Computed values

amorphous Fe0.75Zr0.05B0.2 was studied in r2SCAN (remark: a learned potential made the glass; this method failed its lab check), where its lattice thermal conductivity κL at 300 K equals 0.86 W m-1 K-1.
Within DD-r2SCANH with spin-orbit coupling, rhombohedral perovskite potassium niobate is found to have a DD-r2SCANH minimum direct gap minus fundamental gap of 0.91 eV.
La4Sn2N (space group P21/m) was studied in r2SCAN, where its net spin moment equals 0.12 μB/atom.
tetragonal ordered Mg0.25Zn0.75ZrRh (space group I4mm, tetragonal) (-0.8% uniaxial strain along [001]) was studied in r2SCAN, where its strain averaged over the two transverse directions equals 0.265 %.